Simulation summary

| Crystal | Symmetry | Case | Theory | Remark | Result |
|---|---|---|---|---|---|
| Tb2Ti2O5S2 | I4/mmm | N on O's site, site 8g at 0 0.5 0.1, in the growth that favours it most | r2SCAN with HSE06 band edges | further charges may be stable | formation energy for EF in the middle of the band gap 1.26 eV |
| Ag₃YP₂S₈ | #15 | - | r²SCAN | - | shear modulus G 12.1 GPa; modulus of elasticity 32.8 GPa; Poisson ratio 0.36; ρ_calc 3.89 g/cm^3; bulk modulus under hydrostatic loading 39.1 GPa; elastic anisotropy index Aᵁ 1.7 |
| AgRbTe | #51 | - | r2SCAN+rVV10 | - | average partial charge on rubidium by Bader partitioning 0.79 e; average partial charge on silver by Bader partitioning -0.05 e; average partial charge on tellurium by Bader partitioning -0.74 e |
| AuY₂Se | #63 | - | r²SCAN | - | absorptive part of the interband relative permittivity at 3 eV 4.1; absorptive part of the interband relative permittivity at 5 eV 6.8 |